Simulation summary

compound & symmetry & method & result \\
\hline
tetragonal Ti2PdSb3 & P-4m2, no. 115 & vdW-DF3-opt2 & cell volume 121.0 Å³; number of atoms in the cell 6; volume per atom 20.17 Å³ \\
Hg4ZnCd5S6Te4 & Cm & DFT (r2SCAN) & volume of the conventional unit cell 1146 Å³; number of formula units Z 2 \\
rhombohedral Ti2AlC & R3m, no. 160 & DFT (PBEsol) & volume of the conventional unit cell (hexagonal axes, Z = 3) 163.5 Å³; volume per atom 13.63 Å³ \\
ZnSiCl6 & R-3 & DFT (r2SCAN) & volume of the unit cell (hexagonal axes, Z = 3) 491.7 Å³ \\
tetragonal AgCu2In & P4/mmm, no. 123 & DFT (PBE) & cell volume 63.67 Å³; number of atoms in the cell 4 \\
InAl3N4 & P3m1 & PET-OMat-S (machine-learned potential) & cell volume V 95.17 Å³; number of formula units Z 1 \\
tetragonal Be(SCN)2 & P-4m2, no. 115 & r²SCAN+rVV10 & unit-cell volume (7 atoms) 104.8 Å³ \\
Hf2FeCu3Al2 & P3m1 & DFT (PBEsol) & conventional cell volume (8 atoms) 117.1 Å³ \\